Within r2SCAN, K3PdIn2O6 (space group C2/m) is found to have a cell volume (Z = 2) of 339.8 Å³.

trigonal Cd₂SeTe (space group P3m1) was studied in WC, where its cell volume (4 atoms) equals 125.2 Å³ and its volume per atom equals 31.31 Å³.

MgB2SiO6 (space group R-3) was studied in TM, where its cell volume (hexagonal axes, 30 atoms) equals 245.3 Å³.

Within r2SCAN, orthorhombic Sc₂TiVC₄ (space group Pmmn) is found to have a cell volume of 175.2 Å³, a number of formula units Z of 2 and a volume per atom of 10.95 Å³.

orthorhombic Cu₂Ag (space group Cmcm) was studied in PBEsol, where its cell volume equals 158.2 Å³ and its number of formula units Z equals 4.

Within r2SCAN+rVV10, monoclinic C₁₂H₁₈Al₂Cl₆S₂ (space group C2/c) is found to have a cell volume (Z = 4) of 2058 Å³.

Within SevenNet-0 (machine-learned potential), monoclinic Sc₄TiO₄Se₄ (space group C2/m) is found to have a cell volume of 437.6 Å³, a number of formula units Z of 2 and a volume per atom of 16.83 Å³.

Within r2SCAN, Ti3CH2 (space group R3m) is found to have a cell volume (hexagonal axes) of 180.9 Å³, a number of atoms in the cell of 18 and a volume per atom of 10.05 Å³.